With r2SCAN+rVV10, we obtain for Rb2AuSbS4 [Pbcm] an atomic volume of 30.1 Å^3/atom.